Computed values

DFT-r2SCAN gives Nb2ZnIn [I4/mmm] a mean interband ε2 from 800 to 2500 nm of 33.
DD-RSH-CAM gives the Be_i defect in bromellite (beryllia) (remark: further charges may be stable) a transition level above valence band (+2/+1) of 7.88 eV, a transition level below conduction band (+2/+1) of 3.83 eV, a transition level above valence band (+1/0) of 7.95 eV and a transition level below conduction band (+1/0) of 3.76 eV.
DFT-HSE06 predicts that N on O's site in Ca2Al2O5 [Fmmm] (site 16n at 0.22 0 0.11) has a transition level above valence band (+1/0) of 0.64 eV, a transition level below conduction band (+1/0) of 4.51 eV, a transition level above valence band (0/-1) of 2.02 eV and a transition level below conduction band (0/-1) of 3.13 eV.
DFT-HSE06 predicts that monoclinic NiPS4 [C2/m, no. 12] has a computed gap of one spin of 1.28 eV.
r2SCAN+rVV10 predicts that rhombohedral Cd3BaBr8 [R-3m, no. 166] has an electron density of states mass of 0.33 m_e, an effective density of conduction states at 300 K of 4.7e+18 per cm³, a distance to the next conduction band of 0.72 eV, a hole mass of 1.8 m_e, a hole density of states mass of 8.4 m_e and an effective density of valence states at 300 K of 6.1e+20 per cm³.
DFT-r2SCAN gives LaYAuSi3 [Fmmm] a plasma frequency of 2.79 eV, a rms Fermi velocity of 4.30 ×10⁵ m/s, a resistivity times mean free path of 29.1 ×10⁻¹⁶ Ω m², a lowest plasma frequency of 2.47 eV, a highest plasma frequency of 3.03 eV and a resistivity times mean free path along best axis of 24.3 ×10⁻¹⁶ Ω m².
RPBE predicts that orthorhombic NiPrGe3 (131) [Cmmm, no. 65] has an adsorption energy of H by RPBE of -0.01 eV, an adsorption energy of CH3 by RPBE of 0.84 eV and an adsorption energy of H less that of CH3 by RPBE of -0.85 eV.
DFT-HSE06 gives NaGeF2Br [P21/m] a computed band gap of 4.71 eV.